compound & symmetry & method & average plasma frequency [eV] \\
\hline
RhGe$_2$ (rhodium germanide) & Fm$\bar{3}$m & r2SCAN, from the Fermi surface & 6.33 \\
K$_3$Nb$_8$O$_{10}$F$_4$ & P4mm & r2SCAN, from the Fermi surface & 2.07 \\